Computed values

TiPd3Al (space group Cmcm)
functional: DFT-r2SCAN
absorption of a small sphere in water (400 to 700 nm): 14 μm²/μm³
absorption of a small sphere in water (700 to 1350 nm): 6.2 μm²/μm³

Sr4In3Ga (space group Pmm2)
functional: DFT-r2SCAN
absorption of a small sphere in water (400 to 700 nm): 30 μm²/μm³
absorption of a small sphere in water (700 to 1350 nm): 6.0 μm²/μm³